First-principles data

Fe$_{14}$(BF$_4$)$_3$F$_{39}$ (space group R3); r2SCAN+U; largest atomic moment: 4.08 μB; magnetisation: 0.13 T; lead of parallel spins over the best other order: -127 meV per magnetic atom
CsRbMgSn (space group Amm2); r²SCAN; energy above hull: 6 meV/atom; cohesive energy: 1.84 eV/atom; density: 3.27 g/cm³; formation energy with spin-orbit coupling: -0.238 eV/atom